According to optB88-vdW, V (vanadium) in Im$\bar{3}$m has a spin contribution to the V magnetic moment of 0.00 Bohr magnetons.